First-principles data

Task: estimate the PET-MAD-S 1.6 (machine-learned potential) result for ordered GaSb$_{0.5}$As$_{0.5}$ (P$\bar{4}$m2) (3/3 superlattice).
Answer: average volume per atom 25.8 Å³ per atom

Task: estimate the LDA result for a 2D form of ordered W$_{0.5}$Mo$_{0.5}$O$_{3}$ (Amm2) (N = 2 layers).
Answer: cleavage energy E$_{cl}$ 0.41 J m⁻²

Q: What does PBE give for Li$_{3}$Ni$_{2}$Si$_{3}$ (Pn$\bar{3}$m)?
A: The theoretical density is 4.01 g/cm³, the signed distance to the hull of all other phases (positive above) is 27 meV/atom, the cohesive energy of the solid is 3.86 eV per atom and the electronic DOS g(E$_{F}$) is 0.32 per eV per atom.

Q: What does PBEsol give for VZr$_{2}$N$_{3}$ (I4/mmm) (remark: not the ground state)?
A: The lowest zone-centre optic mode frequency (negative when imaginary) is 153.8 cm-1.

Task: estimate the r2SCANh result for SrY$_{2}$Al$_{2}$O$_{7}$ (I4/mmm).
Answer: calculated VBM–CBM gap 5.30 eV

Q: What does r2SCAN+rVV10 give for GaAl4Ge3Te4 (Pmn21)?
A: The average volume per atom is 27.9 Å³ per atom.

Task: estimate the HSE06@PBE result for ordered SrZr$_{0.5}$Hf$_{0.5}$O$_{3}$ (Pmm2).
Answer: calculated VBM–CBM gap 5.41 eV

Q: What does r2SCAN give for Rb4BaBi2 (R3m)?
A: The ε$_{∞}$ (r2SCAN) is 6.55.